Calculated properties

crystal	symmetry	method	result
YSc4Mn5	P4/mmm	PET-OMat-S (machine-learned potential)	volume of the conventional unit cell 186.2 Å³; number of formula units Z 1
Y5ScNi2Zn4	C2/m	PET-OMAD-S (machine-learned potential)	volume of the conventional unit cell 481.4 Å³; number of atoms in the cell 24
K2SnGeBr6	R3	MACE-MPA-0+D3(BJ) (machine-learned potential)	volume of the conventional unit cell (hexagonal axes, 30 atoms) 1027 Å³
ZrTaB4	P6/mmm	DFT-PBE	volume of the conventional unit cell (6 atoms) 58.20 Å³